HSE06 run on C8H4ClN2OTl (P21/c), (011) surface, ending in N (out of ON) over half a plane of C, TlCl, O, O (out of ON) and C, from the bulk band edges finished: surface electron affinity χ = 2.11 eV
HSE06 run on AgTlO2 (No. 166), (11-20) face, 8.6 Å slab (remark: doubtful: this k-mesh is coarse for a metal) finished: surface electron affinity χ = 4.94 eV
r²SCAN run on Cu2AlBSe4 (I-4), (110) surface, ending in Se over CuAl, from the bulk band edges finished: surface electron affinity χ = 3.39 eV
r²SCAN run on BiScTeO6 (No. 163), (0001) face, top layer a half-occupied layer of Bi, then 3 O, from the bulk band edges finished: surface electron affinity χ = 2.93 eV
r²SCAN run on Na2BaSiSe4 (I-42m), (100) surface, 11.1 Å film finished: surface electron affinity χ = 3.24 eV
HSE06 run on YScN2 (R-3m), (21-34) surface, ending in YScN2 over YScN2, from the bulk band edges finished: surface electron affinity χ = 2.76 eV
r²SCAN run on BaSr(O2)2 (No. 12), (0 1 0) face, top layer BaSr(O2)2, then BaSr(O2)2, from the bulk band edges finished: surface electron affinity χ = 0.26 eV
HISS run on HfZrS2Te2 (No. 8), two-dimensional (2D) nanosheet, 2 monolayers finished: surface electron affinity χ = 4.90 eV
HSE06 run on tetragonal BaTiO3 (No. 99), (2 1 0) face, top layer a half-occupied layer of BaO, then TiO2, from the bulk band edges finished: surface electron affinity χ = 2.58 eV; vs experiment: BaTiO3 (P4mm): surface electron affinity = 3.82 eV
r2SCAN+U run on Ca3Fe4V6O24 (P-1), (010) surface, ending in O over FeO2, from the bulk band edges finished: surface electron affinity χ = 4.55 eV
r²SCAN run on Ba(BF4)2 (No. 12), (1 0 0) face, top layer F, then B, from the bulk band edges finished: surface electron affinity χ = 2.11 eV
r²SCAN run on K2Pb(OH)6 (No. 148), (11-20) face, top layer a half-occupied layer of H, then O, a half-occupied layer of H and O, from the bulk band edges finished: surface electron affinity χ = 3.96 eV
HSE06 run on monoclinic KErW2O8, (0 2 1) face, top layer O (out of 3 O), then O, K, 2 O (out of 3 O) and W2O, from the bulk band edges (remark: 4f levels left out) finished: surface electron affinity χ = 3.29 eV
SCAN+rVV10 run on ScAsS (No. 129), (1 0 0) face, 10.9 Å slab finished: surface electron affinity χ = 4.51 eV
LDA run on Zr2TiO6 (P42/mnm), (100) surface, 4.8 Å film finished: surface electron affinity χ = 4.35 eV
GGA-PBEsol run on RbSnCl3 (No. 11), (1 0 0) face, 5.5 Å slab finished: surface electron affinity χ = 3.07 eV
HSE06 run on YCo3O6 (No. 12), (0 1 0) face, top layer CoO2, then YCoO2, from the bulk band edges finished: surface electron affinity χ = 3.13 eV
r²SCAN run on Bi2Mg4O9 (No. 165), (0001) face, top layer Mg, then 3 O, from the bulk band edges finished: surface electron affinity χ = 4.24 eV
HSE06 run on YTaO4 (No. 109), (1 0 0) face, 10.4 Å slab finished: surface electron affinity χ = 3.33 eV
HSE06 run on Ga3AlP4 (No. 215), (1 0 0) face, top layer a half-occupied layer of Ga, then 2 P, from the bulk band edges finished: surface electron affinity χ = 3.14 eV
HSE06 run on Cu2AlBS4 (No. 82), (1 0 1) face, top layer Cu, then S, from the bulk band edges finished: surface electron affinity χ = 3.01 eV
GGA-PBEsol run on CsRbTe3 (Cmc21), (110) surface, 6.8 Å film finished: surface electron affinity χ = 2.91 eV
GGA-PBEsol run on ScSiSe3, two-dimensional (2D) nanosheet finished: electron affinity χ = 4.94 eV
r²SCAN run on Ru2TiSi (Fm-3m), (111) surface, ending in half a plane of Ti over Ru, from the bulk band edges finished: surface electron affinity χ = 2.89 eV
r²SCAN run on HfZrO4 (P21), (102) surface, ending in ZrO over HfO, from the bulk band edges finished: surface electron affinity χ = 2.30 eV
AM05 run on rhombohedral BaBiO3 (No. 148), (10-10) face, 3.6 Å slab finished: surface electron affinity χ = 3.57 eV
HSE06 run on MgCdTe2 (No. 122), (0 0 1) face, top layer Cd (out of MgCd), then 2 Te, from the bulk band edges finished: surface electron affinity χ = 3.44 eV
HSE06 run on CaTi2WO8 (No. 12), (1 0 0) face, 7.0 Å slab finished: surface electron affinity χ = 3.95 eV
r²SCAN run on Ce2N2Se (No. 164), (10-10) face, top layer a half-occupied layer of Se, then CeN, from the bulk band edges finished: surface electron affinity χ = 4.25 eV
HSE06 run on MgHg3S3Se (R3m), (11-20) surface, 6.3 Å film finished: surface electron affinity χ = 4.08 eV
mTASK run on Mo2STe3 (No. 31), two-dimensional (2D) nanosheet, 1L nanosheet (remark: doubtful) finished: surface electron affinity χ = 3.24 eV
r²SCAN run on SrGeO3 (No. 14), (0 1 2) face, top layer O, then 3 O, from the bulk band edges finished: surface electron affinity χ = 2.71 eV